DFT results

According to DFT-HSE06, RbPbScF6 [Imma] has a calculated minimum direct band gap of 5.51 eV, a calculated band gap including spin-orbit coupling of 5.15 eV and a calculated direct gap Eg,dir with spin-orbit coupling included of 5.15 eV.
According to r2SCAN+rVV10, AgMgZn2Se4 [I-42m] (at 300 K) has a 50% thermal conductivity accumulation frequency at 100 nm grain size of 39 cm^-1 and a 90% thermal conductivity accumulation frequency at 100 nm grain size of 101 cm^-1.
According to WC, Ta6Zn2AlIn3 [I4mm] has a calculated bandgap of 0.00 eV.
According to DFT-r2SCAN, Tb2Al3Ge4 [Cmce] has an ε′(633 nm) of 1.2 and an imaginary part of the dielectric function at 633 nm of 35.
At the r2SCAN, with independent particles level, Co3Al4 [R-3m] shows an imaginary refractive index k of the film at 193 nm of 2.28 and a real part of the film's complex refractive index at 193 nm of 1.96.
According to MACE-MPA-0 (machine-learned potential), Zn2Al [P-3m1] has a volume of 15.7 Å3/atom.
According to DFT-r2SCAN, TaNiPd6 [I4/mmm] has a CIELAB lightness of 85, a colour parameter a* of 1, a b* coordinate in CIELAB colour space of 5 and a chroma C* of 5.
At the r2SCAN with HSE06 band edges level, a missing gallium atom in Ga2AlN3 [Imm2] shows an emission FWHM at room temperature for electron capture in charge state 0 of 0.38 eV.
According to DFT-r2SCAN, Sc3Pd2Au3 [P-62m] has a partial DOS of Sc 3d states at EF per eV and Sc atom of 1.06, a partial DOS of Pd 4d states at EF per eV and Pd atom of 0.11 and a partial DOS of Au 5d states at EF per eV and Au atom of 0.077.
At the vdW-DF3-opt2 level, YTe3Se [P4/nmm] shows a magnetic moment of 0.00 μB per atom.
At the PBEsol with spin–orbit coupling level, LaPtSi2 [Cmcm] shows a SC gap of 0.024 meV, a λL of 55 nm, a coherence length of 3800 nm, an electronic specific heat coefficient γ including electron-phonon enhancement of 4.6 mJ/(K² mol of formula units), an electronic density of states N(EF) for both spin directions of 0.36 per eV per atom and a free-carrier plasma frequency of 4.2 eV.
According to r2SCAN+U, LaMn3Ti4O12 [Im-3] (remark: metallic, and in good metals electrons carry most of the heat) has a K/G of 2.02, a longitudinal sound velocity of 8.13 km s⁻¹, a transverse wave speed cT of 4.44 km s⁻¹, a mean sound speed of 4.95 km s⁻¹, a Debye temperature TD of 664 K and a minimum phonon thermal conductivity of 1.9 W/m-K.
At the DFT-r2SCAN level, LaMgCuP2 [P3m1] shows a max. thickness-shear k² of 6.1 %, a max. e31,f (clamped film) of 0.97 C/m² and a (e31,f²/ε)_max of 5.3 GPa.
According to DFT-r2SCAN, wurtzite lithium fluoride [P63mc] has a hydrostatic piezoelectric coefficient dh of 4.7 pC/N, a lowest eigenvalue of the piezoelectric strain tensor d_3jk (field along polar axis 3) of -13.3 pC/N, a max. piezoelectric shear coefficient d_shear of 36.4 pC/N and a highest piezoelectric coupling k² for thickness-shear vibration of 34.3 %.
At the a learned potential, on a structure that the potential relaxed and DFT didn't level, CaRe2B6 [Immm] shows a mean atomic volume of the structure optimised with a machine-learned potential and not with DFT of 9.98 Å3/atom, a MLIP formation energy (MLIP-relaxed structure, no DFT relaxation) of -0.293 eV per atom and a machine-learned force field energy above the hull of competing phases (MLFF-optimised geometry, not optimised by DFT) of 97 meV per atom.
At the DFT-r2SCAN level, LaMgAgGa [F-43m] shows an elastic shear modulus of 23.3 GPa, an elastic modulus (E) of 61.9 GPa, a Poisson's ratio σ of 0.33, a ρ of 6.15 g cm⁻³, a B of 60.9 GPa and an A^U of 0.06.